- K(NH3)2NH2 [C2221, #20]: r²SCAN+rVV10 and r²SCAN position of the strongest Raman peak 3204 1/cm, percentage contribution of the strongest mode to the total integrated Raman intensity 16, absolute Raman scattering efficiency of the strongest line 230 ×10⁻⁹ per cm per sr, Raman efficiency (total) 1400 ×10⁻⁹ per cm per sr, average electronic contribution to the dielectric constant 2.49
- RuP3O9 [C2/c]: r²SCAN and HSE06 (remark: has imaginary modes) ε∞ 2.97, index of refraction 1.72, birefringence Δn 0.018, optical reflectivity at photon energies below Eg 0.070, electronic polarizability 15.3 Å³ per formula unit, largest ωLO among the polar modes 1307 1/cm
- Cs2C2O4 [P21/c]: r²SCAN ⟨V_Bader⟩(Cs) 35.9 Å3, ⟨V_Bader⟩(C) 4.7 Å3, ⟨V_Bader⟩(O) 18.4 Å3
- Hf4GaC2Sb [P-6m2, #187]: r²SCAN barycentre of the filled part of the C 2p band referenced to the Fermi energy -3.73 eV, Sb 5s PDOS per atom integrated over occupied states 1.5, barycentre of the filled part of the Sb 5s band referenced to the Fermi energy -10.23 eV, Sb 5p PDOS per atom integrated over occupied states 3.4, barycentre of the filled part of the Sb 5p band referenced to the Fermi energy -3.94 eV
- NbS [P-6m2], dilute Mn solute: r²SCAN (remark: it replaces Nb; with a chemical potential of -0.09 eV for the replaced atom) heat of solution ΔH_sol from the pure element 0.32 eV
- OF2 [Aea2, #41], (100) surface plane: r²SCAN+rVV10 surface formation energy 0.08 J m-2
- ordered BBr0.5I2.5 [Pm, #6]: optB88-vdW (remark: without LO-TO splitting) highest optical phonon frequency at Γ 718 1/cm
- Ba2CeCo2O6 [C2/m, #12]: r²SCAN+U Vzz at the Ba nucleus -6.09 ×10²¹ V/m², ηQ(Ba) 0.67, absolute value of eQV_zz/h at the barium nucleus 34.7 MHz, maximum barium nuclear quadrupole resonance (NQR) frequency 18.6 MHz, Vzz at the Co nucleus -3.67 ×10²¹ V/m², ηQ(Co) 0.03